DFT results

Be2Br3I (space group Cm, No. 8), on the lattice of Be2Cl3I by HSE06+D3 -> calculated band gap 5.94 eV
TbVB4 (terbium vanadium boride) (space group Pbam, No. 55), (010) facet, terminated by 2 B, with Tb beneath by r²SCAN -> work function 4.12 eV
cinnabar-type HgSe (space group P3221), at 0.5 GPa by r2SCAN+D3(BJ) -> lattice constant a 4.284 Å, lattice constant c 9.782 Å, density 8.956 g/cm³, mean distance to the nearest neighbour 2.531 Å, shortest distance from Hg to its first shell of neighbours 2.531 Å, longest distance from Hg to its first shell of neighbours 2.531 Å; vs expt.: HgSe (tiemannite, F-43m) at ambient pressure: density 8.266 g/cm³
Pnma LaFeO3(001) on R-3m Ba3V2O8(01-12) by r2SCAN+rVV10 -> work of separation 1.29 J/m², shortest distance across 2.44 Å, interface dipole 0.90 eV